Simulation summary

Q: What does DFT (r2SCAN) give for an Au₂V₃(001) slab (I4/mmm) (terminated by Au over V)?
A: The sphere-integrated magnetic moment of the topmost vanadium atoms is 1.75 Bohr magnetons.

Task: estimate the r2SCAN+U+rVV10 result for an AuCoF₆(010) slab (P1̄) (terminated by F over F and F).
Answer: sphere-integrated magnetic moment of the topmost cobalt atoms 2.94 Bohr magnetons

Task: estimate the DFT (r2SCAN) result for a PdUSb(101̄0) slab (P6₃/mmc) (terminated by PdSb over 2 U).
Answer: sphere-integrated magnetic moment of the topmost uranium atoms 2.72 Bohr magnetons

Task: estimate the DFT (r2SCAN) result for an Au₄Cr(121) slab (I4/m) (terminated by Au4Cr over Au4Cr).
Answer: sphere-integrated magnetic moment of the topmost chromium atoms 3.88 Bohr magnetons

Task: estimate the DFT (r2SCAN) result for an AlGa₂Co(001) slab (Cmcm) (terminated by Ga over CoAl).
Answer: sphere-integrated magnetic moment of the topmost cobalt atoms 0.75 Bohr magnetons

Q: What does r2SCAN+U give for the (100) surface of Fe2TiO5 (Cmcm) (ending in Fe2TiO5 over Fe2TiO5)?
A: The sphere-integrated magnetic moment of the topmost iron atoms is 3.82 Bohr magnetons.

Task: estimate the r2SCAN+U result for the (121) surface of TlCrO3 (Pnma) (ending in O over 2 O).
Answer: sphere-integrated magnetic moment of the topmost chromium atoms 2.29 Bohr magnetons

Task: estimate the r2SCAN+U result for a Mn₃ZnO₇(101̄4) slab (R3̄) (terminated by half a layer of O over O, half a layer of Zn, Mn, half a layer of O and Mn).
Answer: sphere-integrated magnetic moment of the topmost manganese atoms 2.53 Bohr magnetons

Q: What does DFT (r2SCAN) give for a L10 PtNi(001) slab (terminated by half a layer of Ni over Pt)?
A: The sphere-integrated magnetic moment of the topmost nickel atoms is 1.11 Bohr magnetons and the sphere-integrated magnetic moment of the topmost platinum atoms is 0.37 Bohr magnetons.

Task: estimate the DFT (r2SCAN) result for a FeV(110) slab (Pm3̄m) (terminated by FeV over FeV).
Answer: sphere-integrated magnetic moment of the topmost vanadium atoms 2.02 Bohr magnetons and sphere-integrated magnetic moment of the topmost iron atoms 2.66 Bohr magnetons

Task: estimate the DFT (r2SCAN) result for the (100) surface of YMnGe (Pnma) (ending in Y over Mn).
Answer: sphere-integrated magnetic moment of the topmost manganese atoms 4.05 Bohr magnetons

Q: What does DFT (r2SCAN) give for a cubic Laves phase uranium dialuminide(100) slab (terminated by half a layer of Al over U)?
A: The sphere-integrated magnetic moment of the topmost uranium atoms is 2.71 Bohr magnetons.

Q: What does DFT (r2SCAN) give for a full-Heusler SnTiFe₂(100) slab (terminated by half a layer of Fe over TiSn)?
A: The sphere-integrated magnetic moment of the topmost iron atoms is 2.92 Bohr magnetons.

Task: estimate the DFT (r2SCAN) result for an IrGd₂O₆(001) slab (P2₁2₁2₁) (terminated by O over O, O and Ir).
Answer: sphere-integrated magnetic moment of the topmost iridium atoms 0.27 Bohr magnetons and sphere-integrated magnetic moment of the topmost gadolinium atoms 6.74 Bohr magnetons